First-principles data

- InCaF5 (Immm): r²SCAN with spin–orbit coupling E_g (r2SCAN+SOC) 6.04 eV
- YLiRb2Cl6 (Fm-3m): r²SCAN with spin–orbit coupling E_g (r2SCAN+SOC) 5.43 eV
- TiK2SeS2 (Cmcm): r²SCAN with spin–orbit coupling E_g (r2SCAN+SOC) 1.22 eV
- KAsH (C2/m): r²SCAN with spin–orbit coupling E_g (r2SCAN+SOC) 0.48 eV
- PtBa2O4 (I41/acd): r²SCAN with spin–orbit coupling E_g (r2SCAN+SOC) 0.37 eV
- phenakite-type lithium selenate: r²SCAN with spin–orbit coupling E_g (r2SCAN+SOC) 4.93 eV
- Lu(ClO4)3·3H2O (P-1): r²SCAN with spin–orbit coupling E_g (r2SCAN+SOC) 6.57 eV
- C10H10CoI (Cmcm): r²SCAN with spin–orbit coupling E_g (r2SCAN+SOC) 1.56 eV
- CaCu2GeS4 (I-42m): r²SCAN with spin–orbit coupling E_g (r2SCAN+SOC) 1.61 eV
- silica (I-4): r²SCAN with spin–orbit coupling E_g (r2SCAN+SOC) 6.46 eV [experimental value: SiO2 (phase not stated): band gap 9.0 eV (300 K)]
- ZnRb2AsH (P21/m): r²SCAN with spin–orbit coupling E_g (r2SCAN+SOC) 1.97 eV
- ordered MgSe0.75S0.25 (Pmn21): r²SCAN with spin–orbit coupling E_g (r2SCAN+SOC) 3.47 eV
- BaLa2S4 (I-42d): r²SCAN with spin–orbit coupling E_g (r2SCAN+SOC) 2.47 eV
- C16H12Cl2N4Zn (P-1): r²SCAN with spin–orbit coupling E_g (r2SCAN+SOC) 2.39 eV
- ThTl4Se4 (C2/m): r²SCAN with spin–orbit coupling E_g (r2SCAN+SOC) 1.44 eV
- Cu2AgCsCl4 (I222): r²SCAN with spin–orbit coupling E_g (r2SCAN+SOC) 2.38 eV
- AlPbF5 (I4/m): r²SCAN with spin–orbit coupling E_g (r2SCAN+SOC) 5.33 eV
- hafnium pyroarsenate (C2/c): r²SCAN with spin–orbit coupling E_g (r2SCAN+SOC) 4.75 eV
- SrBa2TeO6 (C2/m): r²SCAN with spin–orbit coupling E_g (r2SCAN+SOC) 4.26 eV
- ordered SnSe1.5S0.5 (R-3m): r²SCAN with spin–orbit coupling E_g (r2SCAN+SOC) 0.66 eV
- SnBi4S7 (P21/m): r²SCAN with spin–orbit coupling E_g (r2SCAN+SOC) 0.49 eV